Simulation summary

Q: What does r²SCAN, intrinsic part, bands filled at 300 K give for Lu5NiPb3 (P6_3/mcm)?
A: The r2SCAN spin Hall conductivity with spin polarization parallel to the spin current is 186 ħ/e S/cm and the σ_SH (r2SCAN) is -365 ħ/e S/cm.